Computed values

trigonal NaTi2Se3 [P-3m1, No. 164] was studied in DFT-r2SCAN, where its magnetic moment equals 0.00 μB/atom. CaPb3Te4 [Pm-3m] was studied in DFT-PBEsol, where its density equals 7.360 g/cm³, its mean distance to the nearest neighbour equals 3.209 Å, its lattice constant a equals 6.419 Å, its mean distance from Ca to its 6 nearest neighbours equals 3.209 Å and its mean distance from Pb to its 6 nearest neighbours equals 3.209 Å. Within DFT-PBE, orthorhombic CrGaB [Cmcm, No. 63] is found to have a density of 7.00 g/cm³, an energy above competing phases of 146 meV/atom, a cohesive energy of 4.54 eV/atom and a states at Fermi level of 0.39 per eV per atom. trigonal Pb2(BO3)Br [P321, No. 150] was studied in DFT-PBE, where its volume equals 21.8 Å³/atom.